Simulation summary

FeGeOS (P4/nmm) was studied in rev-vdW-DF2, where its volume of the conventional unit cell equals 144.2 Å³ and its number of atoms in the cell equals 8.
NiSbZr (Pnma) was studied in r2SCAN, where its cell volume equals 213.6 Å³ and its number of atoms in the cell equals 12.
HLuOS (C2/m) was studied in r²SCAN+rVV10, where its volume of the unit cell equals 232.6 Å³ and its number of formula units Z equals 4.
HP-Bi$_2$O$_3$ was studied in r2SCAN, where its unit-cell volume equals 319.8 Å³, its number of formula units Z equals 4 and its volume per atom equals 15.99 Å³.
Within rVV10, C$_{20}$H$_{20}$S$_2$ (P-1) is found to have a unit cell volume of 392.3 Å³ and a number of formula units Z of 1.
CMoW (Pna2$_1$) was studied in r2SCAN, where its unit-cell volume equals 149.7 Å³, its number of atoms in the cell equals 12 and its volume per atom equals 12.47 Å³.
RuCuZn2 (P4/mmm) was studied in r2SCAN, where its unit-cell volume equals 51.56 Å³, its number of formula units Z equals 1 and its volume per atom equals 12.89 Å³.
Ba$_6$Sb$_2$Te$_3$ (R-3c) was studied in r²SCAN+rVV10, where its unit cell volume (hexagonal axes) equals 2834 Å³, its number of formula units Z equals 6 and its volume per atom equals 42.94 Å³.
Within r2SCAN, O$_4$RuSrZn (I4mm) is found to have a cell volume of 175.8 Å³ and a number of atoms in the cell of 14.
Within r²SCAN+U, HgCoF5 (C2/c) is found to have a cell volume V of 395.6 Å³ and a number of atoms in the cell of 28.
Fe2Pd3Zn (P4/mmm) was studied in r2SCAN, where its unit-cell volume (6 atoms) equals 82.78 Å³.
CuPd$_2$Pt$_3$Rh$_3$Ti$_3$ (P-1) was studied in HSE06, where its volume of the conventional unit cell equals 170.3 Å³ and its number of atoms in the cell equals 12.
Within PBE, Zr3TiO8 (C222) is found to have a unit cell volume of 330.4 Å³ and a number of atoms in the cell of 24.
BiLi$_6$Sb (C2/m) was studied in PBEsol, where its cell volume V (Z = 4) equals 636.1 Å³.
CdHgTe$_5$Zn$_3$ (R3m) was studied in PBEsol, where its unit cell volume (hexagonal axes) equals 911.9 Å³ and its number of atoms in the cell equals 30.
NdCuGe2 (Cmcm) was studied in r2SCAN, where its cell volume equals 308.2 Å³ and its number of formula units Z equals 4.
Within r2SCAN, Y3WO7 (C2221) is found to have a conventional cell volume (Z = 4) of 573.8 Å³ and a volume per atom of 13.04 Å³.
Within r²SCAN+rVV10, As$_4$CdIn$_2$Si (I-42m) is found to have a unit cell volume (16 atoms) of 413.6 Å³.
Bi$_2$Li$_3$Sm (P-3m1) was studied in PBEsol, where its cell volume V (6 atoms) equals 138.6 Å³.
AgNCO (Cm) was studied in r²SCAN+rVV10, where its unit cell volume (Z = 8) equals 437.3 Å³ and its volume per atom equals 13.67 Å³.
Within PET-OMat-S (machine-learned potential), AgPdY$_2$ (Amm2) is found to have a cell volume V (8 atoms) of 189.9 Å³ and a volume per atom of 23.73 Å³.
Within r2SCAN, Gd$_6$O$_{12}$W (R-3) is found to have a cell volume (hexagonal axes) of 803.1 Å³ and a number of formula units Z of 3.
Within revTPSS, Al$_8$Pd$_4$Sr (I4/mmm) is found to have a conventional cell volume (Z = 2) of 426.1 Å³ and a volume per atom of 16.39 Å³.
Within r²SCAN+rVV10, CuITh (P-3m1) is found to have a unit cell volume (6 atoms) of 176.4 Å³ and a volume per atom of 29.40 Å³.